Calculated properties

Task: estimate the r2SCAN+rVV10 result for monoclinic Tl2TcBr2F4 (space group C2/m, no. 12).
Answer: unit cell volume 378.7 Å³, number of atoms in the cell 18 and volume per atom 21.04 Å³

Q: What does r2SCAN give for tetragonal Mo3As2 (space group P4/m, no. 83)?
A: The unit cell volume is 314.2 Å³, the number of formula units Z is 4 and the volume per atom is 15.71 Å³.